First-principles data

Within DFT-LDA, stannite Cu2ZnGeS4 in I-42m, #121 is found to have a heat of formation of -0.57 eV per atom.
SrAlF6 (strontium aluminum fluoride) in Fm-3m, #225 was studied in r2SCAN meta-GGA, where its heat of formation equals -3.39 eV per atom.
TiTaO4 (titanium tantalum oxide) in I41md, #109 was studied in r2SCAN meta-GGA, where its heat of formation equals -3.15 eV per atom.
Within r2SCAN meta-GGA, Ti3RhC (titanium rhodium carbide) in Cmcm, #63 is found to have a heat of formation of -0.76 eV per atom.
Within r2SCAN meta-GGA, CsCo3O6 in P63/mcm is found to have a heat of formation of -1.38 eV per atom.
Within SevenNet-l3i5 (machine-learned potential), NbMoC2 (niobium molybdenum carbide) in P-62m, #189 is found to have a heat of formation of -0.13 eV per atom.
Within r²SCAN+rVV10, TlGa3Al2Sb6 (thallium gallium aluminum antimonide) in P3m1, #156 (remark: doubtful: it includes the strain energy of another functional's geometry) is found to have a heat of formation of -0.12 eV per atom.
A configurationally random alloy of WxCr1−xTe2 (x = 0.938) in P63/mmc, #194 was studied in r²SCAN+rVV10, where its heat of formation equals -0.08 eV per atom.
Within MACE-MPA-0 (machine-learned potential), intermetallic Ta2VCo3 in P63/mmc, #194 is found to have a heat of formation of -0.29 eV per atom.
Within HSE06+D3, rock-salt YN is found to have a heat of formation of -2.01 eV per atom. When it is measured, the formation enthalpy is -1.55 eV/atom (fcc, 298 K).
Within DFT (PBEsol), intermetallic HfNbMn4 in P63mc, #186 is found to have a heat of formation of -0.19 eV per atom.
Within r²SCAN+U, SrPuBr6 in R-3 is found to have a heat of formation of -1.88 eV per atom.